First-principles data

## N3Cl (Cmc21)
PET-OMAD-S+D3(BJ) (machine-learned potential) results
remark: doubtful: it relaxed to a cell whose proportions differ from the given one's by over 8%; without LO-TO splitting
highest Γ-point phonon frequency: 2193 cm^-1

## SnCu2Mg (Fm-3m)
DFT-LDA results
remark: without LO-TO splitting
highest Γ-point phonon frequency: 241 cm^-1

## Mg2GeSiP4 (I-4)
PET-OMat-S (machine-learned potential) results
remark: without LO-TO splitting
highest Γ-point phonon frequency: 450 cm^-1

## Al3GaInN5 (R3m)
PET-MAD-S 1.6 (machine-learned potential) results
remark: without LO-TO splitting
highest Γ-point phonon frequency: 830 cm^-1

## SrBOF3 (P21/c)
r2SCAN meta-GGA results
remark: without LO-TO splitting
highest Γ-point phonon frequency: 1268 cm^-1

## SnScAuS3 (Pnma)
r2SCAN meta-GGA results
remark: without LO-TO splitting
highest Γ-point phonon frequency: 377 cm^-1

## FeBaKO3 (Cmce)
r2SCAN+U results
remark: without LO-TO splitting
highest Γ-point phonon frequency: 781 cm^-1

## MoZr3Nb2N6 (P-6m2)
HSE06 hybrid DFT results
remark: without LO-TO splitting
highest Γ-point phonon frequency: 680 cm^-1

## AgLaSrS3 (Pnma)
r2SCAN+rVV10 results
remark: without LO-TO splitting
highest Γ-point phonon frequency: 290 cm^-1

## Co2Mn (Fd-3m)
DFT (PBEsol) results
remark: without LO-TO splitting
highest Γ-point phonon frequency: 440 cm^-1

## Pb4Mg2Se5Te (P3m1)
PET-OMat-S (machine-learned potential) results
remark: without LO-TO splitting
highest Γ-point phonon frequency: 251 cm^-1

## HgMgTe2 (I-42d), pressurized to 3 GPa
r2SCAN meta-GGA results
remark: without LO-TO splitting
highest Γ-point phonon frequency: 284 cm^-1